Calculations on NbWSi<sub>4</sub> [Cmmm] with DFT-PBEsol (remark: without LO-TO splitting) yield a top optical phonon of 400 cm-1.
Calculations on HfWSi [P3m1] with DFT-PBEsol (remark: without LO-TO splitting) yield a top optical phonon of 429 cm-1.
With PET-MAD-S 1.6 (machine-learned potential), we obtain for 1T-PdTe<sub>2</sub> (biaxially strained by -2.4% in the (0001) plane) (remark: without LO-TO splitting) a top optical phonon of 181 cm-1.
With r2SCAN+rVV10, we obtain for SrB<sub>6</sub>O<sub>10</sub> [Cm] (remark: without LO-TO splitting) a top optical phonon of 1463 cm-1.
Calculations on L12 Ni<sub>3</sub>Ge (under an applied pressure of 12 GPa) with DFT-r2SCAN (remark: without LO-TO splitting) yield a top optical phonon of 330 cm-1.
Calculations on NbTaMo<sub>2</sub> [Cmmm] with DFT-r2SCAN (remark: without LO-TO splitting) yield a top optical phonon of 233 cm-1.
Calculations on TiRuNiSi2 [I-4m2] with PET-OMAD-S (machine-learned potential) (remark: without LO-TO splitting) yield a top optical phonon of 557 cm-1.
With DFT-PBEsol, we obtain for rutile SnO2 [P42/mnm] (remark: without LO-TO splitting) a top optical phonon of 733 cm-1. In the lab, SnO2 (P42/mnm) shows a highest zone-centre phonon of 782 cm⁻¹ (rutile, single crystal, B2g).
Calculations on NbO<sub>2</sub>(ClO<sub>2</sub>) [C2] with r2SCAN+rVV10 (remark: without LO-TO splitting) yield a top optical phonon of 845 cm-1.
With r2SCAN+rVV10, we obtain for Cs<sub>2</sub>CdGe<sub>4</sub> [Imm2] (remark: without LO-TO splitting) a top optical phonon of 272 cm-1.
Calculations on CuPt-ordered InGaAs<sub>2</sub> [R3m] with PET-OMat-S (machine-learned potential) (remark: without LO-TO splitting) yield a top optical phonon of 232 cm-1.
With DFT-PBEsol, we obtain for CaZn<sub>2</sub>As<sub>2</sub> [P-3m1] (under an applied pressure of 4 GPa) (remark: without LO-TO splitting) a top optical phonon of 230 cm-1.